DFT results

Crystal	Space group	System	Functional	Remark	Result	experiment
TiMo7	P4/mmm	-	EAM (force field)	-	mean atomic volume 15.8 Å3/atom	-
rhombohedral Sc4RhAgGa2	R-3m	-	r²SCAN	-	bare Drude plasma energy 4.07 eV; unscreened plasma energy (minimum over polarisation directions) 3.80 eV; energy of the lowest plasmon mode 13.20 eV; solar absorptance at zero transmittance 47 %; luminous transmittance of a 10 nm thick film 36 %; spectral width of the indefinite-permittivity range 0.00 eV	-
rhombohedral Li4SmY3S8	R-3m	-	r²SCAN	-	mean atomic volume 20.7 Å3/atom	-
orthorhombic MnSiN2	Pna21	-	r²SCAN	-	magnetization M 0.00 Bohr magnetons per atom	-
rhombohedral Cu4Co3IrTe8	R-3m	-	SevenNet-l3i5 (machine-learned potential)	without LO-TO splitting	ω_max(Γ) 274 cm⁻¹	-
Pd3P2S8	P-3m1	holes	HSE06 + SOC	-	Seebeck coefficient S at T = 600 K and doping concentration 1e+18 cm⁻³ 683 μV/K; Seebeck coefficient S at T = 600 K and doping concentration 1e+19 cm⁻³ 485 μV/K; Seebeck coefficient S at T = 600 K and doping concentration 1e+20 cm⁻³ 293 μV/K; Seebeck coefficient S at T = 600 K and doping concentration 1e+21 cm⁻³ 128 μV/K	-
rhombohedral CaCd11Al12As12S12	R3m	-	r2SCAN+rVV10	-	magnetization M 0.00 Bohr magnetons per atom	-
K2SrCdSb2	Pmc21	holes	HSE06 + SOC	-	Seebeck coefficient S at T = 300 K and doping concentration 1e+18 cm⁻³ 403 μV/K; Seebeck coefficient S at T = 300 K and doping concentration 1e+19 cm⁻³ 218 μV/K; Seebeck coefficient S at T = 300 K and doping concentration 1e+20 cm⁻³ 90 μV/K; Seebeck coefficient S at T = 300 K and doping concentration 1e+21 cm⁻³ 23 μV/K	-
tetragonal CaAl2Te4	P4/nbm	electrons in the conduction band	HSE06 + SOC	-	Seebeck coefficient S at T = 300 K and doping concentration 1e+18 cm⁻³ -326 μV/K; Seebeck coefficient S at T = 300 K and doping concentration 1e+19 cm⁻³ -150 μV/K; Seebeck coefficient S at T = 300 K and doping concentration 1e+20 cm⁻³ -67 μV/K	-
ZnNi2O3	P-3m1	temperature: 300	r²SCAN	-	τ_4ph⁻¹/τ_tot⁻¹ for heat-carrying modes (r2SCAN-BTE, T = 300 K) 9.2 %; phonon mean free path at which the normalized cumulative κL reaches 0.5 (BTE with r2SCAN, T = 300 K) 42.8 nm; lattice thermal conductivity enhancement on isotopic purification at 300 K (r2SCAN) 2.4 %	-
Cu3GaAl2Se6	C2	interstitial H, in the growth that favours it most	r2SCAN with HSE06 band edges	-	E_form (EF at midgap) 2.04 eV	-
SrCa4Rh	Immm	-	r²SCAN	-	spectral width of the indefinite-permittivity range 0.00 eV; absorptive part ε2 of the interband dielectric function averaged from 800 to 2500 nm 25	-
AgBiZnO4	Imma	-	r²SCAN	-	computed band gap 0.00 eV	-
rhombohedral RbBiNb4O12	R3	-	r²SCAN	-	magnetization M 0.00 Bohr magnetons per atom	-
tetragonal ordered Ba0.5Sr0.5TiO3	P4mm	-	r2SCANh	-	computed band gap 3.11 eV	Ba0.5Sr0.5TiO3 (alloy, Pm-3m): optical gap 3.2 eV (film, spin-coated at 8000 rpm on Si(100), annealed 850 C, reflectance Tauc plot)
rhombohedral RbBO2	R-3c	-	BEEF-vdW, with its ensemble's spread	-	formation enthalpy -2.30 eV per atom	formation enthalpy -971 kJ/mol (298 K)
VMn4Ga	C2/m	-	r²SCAN	-	3d-projected electron count per V site in the occupied bands 3.9; occupied V 3d band center relative to the Fermi level -2.04 eV; 3d-projected electron count per Mn site in the occupied bands 5.6; occupied Mn 3d band center relative to the Fermi level -3.26 eV; 4s-projected electron count per Ga site in the occupied bands 1.3; occupied Ga 4s band center relative to the Fermi level -7.22 eV	-
Fm-3m GeTe(111) on R-3 BaSnF6(11-20)	-	-	r2SCAN+rVV10 with HSE06 band edges	-	VBO (GeTe − BaSnF6) 6.73 eV; CBO (GeTe − BaSnF6) -0.74 eV	-
Ni3OF5	P2/m	-	r2SCAN+U	-	ΘCW 143 K	-
orthorhombic NbMoSe4	Amm2	-	HSE12	doubtful: it includes the strain energy of another functional's geometry	relative energy vs. Pmmn ordering 1.184 meV/atom	-
orthorhombic Mg3CuGa2	Ibam	-	r²SCAN	-	size of the Ga NMR quadrupolar coupling CQ 25.3 MHz; highest pure quadrupole resonance frequency of gallium 12.8 MHz	-
RhAsTe	Pca21	-	r²SCAN	-	formation energy relative to the convex hull 8 meV/atom; energy of cohesion 4.08 eV per atom; ρ_calc 8.47 g/cm^3; formation energy per atom including spin-orbit coupling -0.548 eV per atom	RhAsTe (pyrite-type derivative): density 8.66 g/cm³ (298 K, X-ray density)
Fe2VS3	P21/m	-	r2SCAN+rVV10	-	in-plane me* 5.8 m_0; density-of-states mass of conduction electrons 8.1 m_0; effective density of states in the conduction band at 300 K 5.8e+20 cm^-3; energy separation to the next conduction band of the same spin 0.04 eV; mh 2.2 m_0; in-plane hole mass 1.8 m_0	-
monoclinic NaSnAsSe3	P21/m	-	r2SCAN+rVV10	-	formation energy relative to the convex hull 64 meV/atom; energy of cohesion 3.17 eV per atom; ρ_calc 5.08 g/cm^3; formation energy per atom including spin-orbit coupling -0.538 eV per atom	-
trigonal Pt2Ga3	P-3m1	-	r²SCAN	-	rms displacement of Pt along c at 298 K 0.082 angstrom; rms thermal displacement of Pt atoms normal to the c axis at 298 K 0.087 angstrom; rms displacement of Ga along c at 298 K 0.096 angstrom; rms thermal displacement of Ga atoms normal to the c axis at 298 K 0.090 angstrom	-
PaNp2S6	Immm	-	r²SCAN	-	average volume of protactinium atoms by Bader partitioning 18.5 Å^3; average volume of neptunium atoms by Bader partitioning 19.3 Å^3; average volume of sulfur atoms by Bader partitioning 25.2 Å^3	-
K2In2SnSe6	C2/m	-	r2SCAN+rVV10	-	average volume of potassium atoms by Bader partitioning 22.4 Å^3; average volume of indium atoms by Bader partitioning 16.7 Å^3; average volume of tin atoms by Bader partitioning 16.7 Å^3; average volume of selenium atoms by Bader partitioning 35.6 Å^3	-
a-ZrO2–SiO2–TeO2 (32 mol% ZrO2, 17 mol% SiO2, 51 mol% TeO2)	-	-	r2SCAN+rVV10	a learned potential made the glass; this method failed its lab check; its conductivities tend to be low	kAF (T = 100 K) 0.329 W/m-K; kAF (T = 150 K) 0.434 W/m-K; kAF (T = 200 K) 0.506 W/m-K; kAF (T = 250 K) 0.557 W/m-K; kAF (T = 400 K) 0.640 W/m-K; kAF (T = 500 K) 0.667 W/m-K	-
Na3Ca2BiO6	Fddd	-	r²SCAN	-	B/G 1.55; vl 5.71 km s⁻¹; transverse acoustic velocity 3.36 km s⁻¹; average acoustic velocity 3.73 km s⁻¹; Debye temperature 468 K; lower limit of lattice thermal conductivity 1.2 W/m-K	-
hexagonal Li10N3At	P-6m2	-	r²SCAN	-	2p-projected electron count per N site in the occupied bands 4.9; occupied N 2p band center relative to the valence band maximum -0.70 eV; 6p-projected electron count per At site in the occupied bands 5.5; occupied At 6p band center relative to the valence band maximum -3.47 eV	-
trigonal LaMg2P2	P-3m1	-	r²SCAN	-	mean atomic volume 22.3 Å3/atom	-
orthorhombic FePd6Al	Cmmm	-	r²SCAN	-	magnetization M 0.54 Bohr magnetons per atom	-